First-principles data

Q: What does r²SCAN+U give for KMoO7P2 [P21/c, #14]?
A: The E above hull is 0.0 meV/atom and the density ρ is 3.30 g/cc.

Q: What does r2SCAN give for KPdPuS3 [Cmcm, #63]?
A: The E above hull is 80 meV/atom, the E_coh per atom is 4.25 eV atom⁻¹, the density ρ is 5.57 g/cc and the E_form (SOC) is -1.415 eV atom⁻¹.

Q: What does r²SCAN+rVV10 give for Cs3PuS3 [P-1, #2]?
A: The E above hull is 99 meV/atom, the E_coh per atom is 3.75 eV atom⁻¹, the density ρ is 4.33 g/cc and the E_form (SOC) is -1.562 eV atom⁻¹.

Task: estimate the r2SCAN result for La2LiNpS6 [P21/c, #14].
Answer: E above hull 85 meV/atom, E_coh per atom 5.16 eV atom⁻¹, density ρ 5.03 g/cc and E_form (SOC) -2.022 eV atom⁻¹

Q: What does r2SCAN give for B6BrCs3H12Se4 [P63mc, #186]?
A: The E above hull is 0.0 meV/atom, the E_coh per atom is 3.54 eV atom⁻¹ and the density ρ is 3.27 g/cc.

Q: What does r2SCAN give for B2HfO6Ra [R-3c, #167]?
A: The E above hull is 0.0 meV/atom, the E_coh per atom is 6.91 eV atom⁻¹, the density ρ is 6.48 g/cc and the E_form (SOC) is -3.185 eV atom⁻¹.

Q: What does r²SCAN+rVV10 give for C6H5N5 [P-1, #2]?
A: The E above hull is 261 meV/atom, the E_coh per atom is 5.04 eV atom⁻¹ and the density ρ is 1.61 g/cc.

Task: estimate the r2SCAN result for Ca4OPSb [I4mm, #107].
Answer: E above hull 5 meV/atom, E_coh per atom 4.32 eV atom⁻¹, density ρ 3.27 g/cc and E_form (SOC) -1.878 eV atom⁻¹